Computed values

| crystal | space group | functional | result |
|---|---|---|---|
| manganese tetraboride | Pnnm | r²SCAN | interband contribution to ε_2 at 3 eV 17; interband contribution to ε_2 at 5 eV 12 |
| zircon lutetium orthovanadate | - | r2SCAN+D4 | total magnetic moment per atom 0.00 μB per atom |